{"formula": "NiV2Te2O10", "sg": "P-1, no. 2", "xc": "r²SCAN+U", "theoretical lowest direct bandgap [eV]": 2.32, "theoretical electronic band gap Eg with SOC included [eV]": 2.15}
{"formula": "MnVSb2O8", "sg": "Cmmm", "xc": "r²SCAN+U", "theoretical lowest direct bandgap [eV]": 0.85, "theoretical electronic band gap Eg with SOC included [eV]": 0.83}
{"formula": "Zn2GaO2N", "sg": "Cmc21", "xc": "GW (G0W0@r²SCAN)", "theoretical lowest direct bandgap [eV]": 2.99, "quasi-particle pole strength at the valence band top": 0.76, "quasiparticle weight at the conduction band minimum": 0.81, "theoretical electronic band gap Eg with SOC included [eV]": 2.99, "theoretical Eg^dir (with SOC) [eV]": 2.99}
{"formula": "barium yttrium copper sulfide (BaYCuS3)", "sg": "Cmcm, no. 63", "xc": "DFT-r2SCAN", "theoretical lowest direct bandgap [eV]": 1.59}
{"formula": "strontium palladium oxide (Sr2PdO3)", "sg": "Immm, no. 71", "xc": "DFT-HSE06", "theoretical lowest direct bandgap [eV]": 2.29, "theoretical electronic band gap Eg with SOC included [eV]": 2.04}
{"formula": "barium molybdenum chloride (BaMoCl6)", "sg": "R-3, no. 148", "xc": "DFT-HSE06", "theoretical lowest direct bandgap [eV]": 1.61}
{"formula": "Sr3TeO4Br2", "sg": "Amm2, no. 38", "xc": "DFT-HSE06", "theoretical lowest direct bandgap [eV]": 5.00}
{"formula": "NaSc(HPO4)2", "sg": "Cc", "xc": "DFT-r2SCAN", "theoretical lowest direct bandgap [eV]": 5.62}